DFT results

| Crystal | Symmetry | Method | Remark | Alloy formation enthalpy from the Pnma parent compounds HgO and CdO [meV per atom] |
|---|---|---|---|---|
| Hg$_{3}$CdO$_{4}$ | Pm | rVV10 | doubtful: the cell and its end members may not have kept one structure | 34.77 |